| crystal | space group | functional | remark | Pugh ratio (K/G) | longitudinal sound velocity [km/s] | transverse sound velocity [km/s] | mean sound velocity vm [km/s] | Debye temperature (ΘD) [K] | lower limit of lattice thermal conductivity [W m⁻¹ K⁻¹] |
|---|---|---|---|---|---|---|---|---|---|
| Ti3RhPtIn3 | P-6 | r2SCAN | metallic, and in good metals electrons carry most of the heat | 2.23 | 4.83 | 2.56 | 2.86 | 326 | 0.81 |